At the GGA-PBE level, SmMo2SiC (space group Cmcm) shows a cell volume V (Z = 4) of 332.6 Å³.
According to r²SCAN, BeHfTe (space group P4/nmm) has a cell volume of 135.0 Å³ and a number of atoms in the cell of 6.
At the rev-vdW-DF2 level, SnReS2Se2 (space group P2/m) shows a unit cell volume (Z = 1) of 129.1 Å³ and a volume per atom of 21.52 Å³.
According to r2SCAN+rVV10, BaGaSiH (space group P3m1) has a cell volume V (4 atoms) of 81.80 Å³.